Simulation summary

Q: What does DD-r2SCANH with spin-orbit coupling give for O4 Sb1 Sc1 [No. 13]?
A: The calculated band gap is 5.85 eV.

Q: What does r²SCAN give for orthorhombic CsPbBr3 [Pnma]?
A: The calculated band gap is 3.28 eV.

Task: estimate the HSE06 result for Cu2 Ge1 Sc2 Se8 Si1 [No. 5].
Answer: calculated band gap 2.03 eV

Q: What does r2SCAN+U give for Nb3 O12 Ra4 V1 [No. 229]?
A: The calculated band gap is 0.00 eV.

Q: What does HSE06 give for Mg1 Te1 [No. 136] (uniaxial strain ε = -0.5% along [100])?
A: The calculated band gap is 3.27 eV.
In the lab, unstrained Mg1 Te1 (zincblende, F-43m) shows a band gap of 3.4 eV (direct, low temperature).

Q: What does r²SCAN give for Pd2 Rh1 [No. 71]?
A: The calculated band gap is 0.00 eV.

Q: What does HSE06 give for HgMg4Se2Te3 [R3m] (+1.6% uniaxial strain along [11-20])?
A: The calculated band gap is 1.50 eV.

Task: estimate the HSE06 result for K1 O8 Os1 P2 [No. 148].
Answer: calculated band gap 2.34 eV

Task: estimate the HSE06 result for Cu4 La1 O8 Sr2 [No. 65].
Answer: calculated band gap 0.00 eV

Task: estimate the r²SCAN result for K6H5Cl [C2/m].
Answer: calculated band gap 4.30 eV

Task: estimate the HISS result for Ga1 In3 Mg2 O8 [No. 166].
Answer: calculated band gap 4.62 eV

Task: estimate the HSE06 result for Cl5 Cs1 Sn2 [No. 140].
Answer: calculated band gap 3.84 eV